Computed values

Q: What does DFT-r2SCAN give for RhCdCsF$_6$ (space group Imma, no. 74)?
A: The volume of the unit cell (Z = 4) is 633.6 Å³.